Within r2SCAN + SOC, n-type conduction in Ir2Se3 (R-3c) (remark: The undoped crystal's own electrons and holes change the coefficient by 10 μV/K or more up to 10¹⁸ per cm³ at 600 K and up to 10²⁰ at 900 K, and the second set's often at heavier doping and lower temperature too. Those values, of which some even have their sign reversed, hang on the gap, and on giving electrons and holes the same relaxation time. r2SCAN usually makes a gap too narrow. HSE06 gives these bands a gap of 1.07 eV) is found to have a thermoelectric power (TEP) at 300 K with doping of 1e+18 per cubic centimetre of -612 μV K⁻¹, a thermoelectric power (TEP) at 300 K with doping of 1e+19 per cubic centimetre of -415 μV K⁻¹, a thermoelectric power (TEP) at 300 K with doping of 1e+20 per cubic centimetre of -224 μV K⁻¹ and a thermoelectric power (TEP) at 300 K with doping of 1e+21 per cubic centimetre of -86 μV K⁻¹.
Within HSE06 + SOC, n-type conduction in Bi2GeSe4 (R3m) is found to have a thermoelectric power (TEP) at 300 K with doping of 1e+18 per cubic centimetre of 46 μV K⁻¹, a thermoelectric power (TEP) at 300 K with doping of 1e+19 per cubic centimetre of -58 μV K⁻¹, a thermoelectric power (TEP) at 300 K with doping of 1e+20 per cubic centimetre of -81 μV K⁻¹ and a thermoelectric power (TEP) at 300 K with doping of 1e+21 per cubic centimetre of -43 μV K⁻¹.